DFT results

1. tetragonal Cr1 Ge1 O6 Sb1 in P4₂nm, temperature: 600 K: r2SCAN+U 50% quantile of the κL-weighted phonon frequency distribution for a 100 nm grain size 129 cm-1, 90% quantile of the κL-weighted phonon frequency distribution for a 100 nm grain size 307 cm-1
2. orthorhombic C1 Si1 W3 in Cmcm: PET-OMAD-S (machine-learned potential) softest optical mode frequency at q = 0 (negative if unstable) 59.27 cm-1